{"compound": "magnesium orthosilicate (Mg2SiO4)", "space_group": "Cmc21", "method": "r2SCAN0", "cell volume (Z = 4) [Å³]": 237.4, "volume per atom [Å³]": 8.480}
{"compound": "bismuth iodide (BiI3)", "space_group": "P-31m", "method": "PET-OMat-S+D3(BJ) (machine-learned potential)", "cell volume V [Å³]": 339.2, "number of formula units Z": 2}
{"compound": "Ta2CTe2", "space_group": "R-3m", "method": "HSE06+D3(BJ)", "cell volume V (hexagonal axes, Z = 3) [Å³]": 278.2, "volume per atom [Å³]": 18.55}
{"compound": "CuCaO2", "space_group": "I41/amd", "method": "r2SCAN+U", "unit cell volume [Å³]": 362.9, "number of formula units Z": 8, "volume per atom [Å³]": 11.34}
{"compound": "tungsten triselenide (WSe3)", "space_group": "P-421m", "method": "rev-vdW-DF2", "remark": "doubtful", "unit-cell volume [Å³]": 572.5, "number of formula units Z": 4}
{"compound": "Cu5PdLa3", "space_group": "P-62m", "method": "r²SCAN", "cell volume V (Z = 1) [Å³]": 182.8}
{"compound": "BiMg2S", "space_group": "R-3m", "method": "r²SCAN", "unit-cell volume (hexagonal axes) [Å³]": 266.2, "number of formula units Z": 3}
{"compound": "ordered Mg0.25Cd0.25Zn0.5O", "space_group": "Pm", "method": "MACE-MPA-0 (machine-learned potential)", "conventional cell volume [Å³]": 107.1, "number of atoms in the cell": 8}